[r2SCAN + spin-orbit coupling] HoP (Fm-3m) (remark: The undoped crystal's own electrons and holes change the coefficient by 10 μV/K or more up to 10²⁰ per cm³ at 300 K, up to 10²¹ at 600 K and up to 10²¹ at 900 K, and the second set's often at heavier doping and lower temperature too. Those values, of which some even have their sign reversed, hang on the overlap, and on giving electrons and holes the same relaxation time. r2SCAN can close a real gap. In the DFT code and without spin-orbit coupling, HSE06 gives these bands no gap): undoped conductivity over relaxation time (300 K) = 79 ×10¹⁸ per Ω m s, undoped conductivity over relaxation time (600 K) = 81 ×10¹⁸ per Ω m s, undoped conductivity over relaxation time (900 K) = 84 ×10¹⁸ per Ω m s
[r2SCAN + spin-orbit coupling] BaYAgTe3 (Cmcm) (remark: The undoped crystal's own electrons and holes change the coefficient by 10 μV/K or more up to 10¹⁸ per cm³ at 900 K, and the second set's often at heavier doping and lower temperature too. Those values hang on the gap, and on giving electrons and holes the same relaxation time. r2SCAN usually makes a gap too narrow. HSE06 gives these bands a gap of 1.09 eV): undoped conductivity over relaxation time (a, 600 K) = 0.0018 ×10¹⁸ per Ω m s, undoped conductivity over relaxation time (a, 900 K) = 0.046 ×10¹⁸ per Ω m s, undoped conductivity over relaxation time (b, 600 K) = 0.00068 ×10¹⁸ per Ω m s, undoped conductivity over relaxation time (b, 900 K) = 0.019 ×10¹⁸ per Ω m s, undoped conductivity over relaxation time (c, 600 K) = 0.00092 ×10¹⁸ per Ω m s, undoped conductivity over relaxation time (c, 900 K) = 0.024 ×10¹⁸ per Ω m s
[r2SCAN + spin-orbit coupling] Na2Zn2O3 (P21/c): undoped conductivity over relaxation time (best conducting, 900 K) = 0.00040 ×10¹⁸ per Ω m s, undoped conductivity over relaxation time (second, 900 K) = 0.00035 ×10¹⁸ per Ω m s, undoped conductivity over relaxation time (third, 900 K) = 0.00033 ×10¹⁸ per Ω m s
[HSE06 + spin-orbit coupling] HfAuGa (P-6m2): undoped conductivity over relaxation time (300 K) = 110 ×10¹⁸ per Ω m s, undoped conductivity over relaxation time (600 K) = 110 ×10¹⁸ per Ω m s, undoped conductivity over relaxation time (900 K) = 120 ×10¹⁸ per Ω m s
[r2SCAN + spin-orbit coupling] Zr3Pd4Bi2Sb2 (I-42m) (remark: The undoped crystal's own electrons and holes change the coefficient by 10 μV/K or more up to 10¹⁸ per cm³ at 600 K and up to 10¹⁹ at 900 K, and the second set's often at heavier doping and lower temperature too. Those values, of which some even have their sign reversed, hang on the gap, and on giving electrons and holes the same relaxation time. HSE06 gives these bands a gap of 0.58 eV): undoped conductivity over relaxation time (300 K) = 0.00019 ×10¹⁸ per Ω m s, undoped conductivity over relaxation time (600 K) = 0.052 ×10¹⁸ per Ω m s, undoped conductivity over relaxation time (900 K) = 0.46 ×10¹⁸ per Ω m s
[HSE06 + spin-orbit coupling] rocksalt cadmium monosulfide (Fm-3m): undoped conductivity over relaxation time (900 K) = 0.020 ×10¹⁸ per Ω m s
[r2SCAN + spin-orbit coupling] CsHgBr3 (P3121): undoped conductivity over relaxation time (a, 900 K) = 0.00063 ×10¹⁸ per Ω m s, undoped conductivity over relaxation time (c, 900 K) = 0.00066 ×10¹⁸ per Ω m s
[HSE06 + spin-orbit coupling] magnesium indium telluride (MgIn2Te4) (I-4): undoped conductivity over relaxation time (a, 900 K) = 9.7e-05 ×10¹⁸ per Ω m s, undoped conductivity over relaxation time (c, 900 K) = 6.6e-05 ×10¹⁸ per Ω m s
[HSE06 + spin-orbit coupling] beta-ZrSi (Cmcm): undoped conductivity over relaxation time (300 K) = 290 ×10¹⁸ per Ω m s, undoped conductivity over relaxation time (600 K) = 290 ×10¹⁸ per Ω m s, undoped conductivity over relaxation time (900 K) = 290 ×10¹⁸ per Ω m s
[r2SCAN + spin-orbit coupling] Na2PtS2 (Cmc21) (remark: The undoped crystal's own electrons and holes change the coefficient by 10 μV/K or more up to 10¹⁸ per cm³ at 900 K, and the second set's often at heavier doping and lower temperature too. Those values hang on the gap, and on giving electrons and holes the same relaxation time. r2SCAN usually makes a gap too narrow. HSE06 gives these bands a gap of 2.26 eV): undoped conductivity over relaxation time (900 K) = 0.0045 ×10¹⁸ per Ω m s
[r2SCAN + spin-orbit coupling] PtS4F (P-1): undoped conductivity over relaxation time (best conducting, 900 K) = 0.00013 ×10¹⁸ per Ω m s, undoped conductivity over relaxation time (second, 900 K) = 8.2e-05 ×10¹⁸ per Ω m s, undoped conductivity over relaxation time (third, 900 K) = 4.2e-05 ×10¹⁸ per Ω m s
[HSE06 + spin-orbit coupling] K2CdPb (Cmcm): undoped conductivity over relaxation time (c, 300 K) = 0.0059 ×10¹⁸ per Ω m s, undoped conductivity over relaxation time (c, 600 K) = 0.62 ×10¹⁸ per Ω m s, undoped conductivity over relaxation time (c, 900 K) = 3.9 ×10¹⁸ per Ω m s
[r2SCAN + spin-orbit coupling] BiScSe3 (R3m) (remark: The undoped crystal's own electrons and holes change the coefficient by 10 μV/K or more up to 10¹⁸ per cm³ at 600 K and up to 10¹⁹ at 900 K, and the second set's often at heavier doping and lower temperature too. Those values hang on the gap, and on giving electrons and holes the same relaxation time. r2SCAN usually makes a gap too narrow. HSE06 gives these bands a gap of 0.65 eV): undoped conductivity over relaxation time (a, 300 K) = 4.2e-05 ×10¹⁸ per Ω m s, undoped conductivity over relaxation time (a, 600 K) = 0.019 ×10¹⁸ per Ω m s, undoped conductivity over relaxation time (a, 900 K) = 0.20 ×10¹⁸ per Ω m s, undoped conductivity over relaxation time (c, 300 K) = 4.6e-05 ×10¹⁸ per Ω m s, undoped conductivity over relaxation time (c, 600 K) = 0.016 ×10¹⁸ per Ω m s, undoped conductivity over relaxation time (c, 900 K) = 0.14 ×10¹⁸ per Ω m s
[HSE06 + spin-orbit coupling] AlSe (P63/mmc): undoped conductivity over relaxation time (900 K) = 0.00018 ×10¹⁸ per Ω m s
[r2SCAN + spin-orbit coupling] BaAgBi (P63/mmc) (remark: The undoped crystal's own electrons and holes change the coefficient by 10 μV/K or more up to 10¹⁹ per cm³ at 300 K, up to 10¹⁹ at 600 K and up to 10²⁰ at 900 K, and the second set's often at heavier doping and lower temperature too. Those values, of which some even have their sign reversed, hang on the overlap, and on giving electrons and holes the same relaxation time. r2SCAN can close a real gap): undoped conductivity over relaxation time (300 K) = 2.2 ×10¹⁸ per Ω m s, undoped conductivity over relaxation time (600 K) = 4.9 ×10¹⁸ per Ω m s, undoped conductivity over relaxation time (900 K) = 8.5 ×10¹⁸ per Ω m s
[HSE06 + spin-orbit coupling] Be2Ge2As3P (C2): undoped conductivity over relaxation time (600 K) = 2.3e-05 ×10¹⁸ per Ω m s, undoped conductivity over relaxation time (900 K) = 0.0028 ×10¹⁸ per Ω m s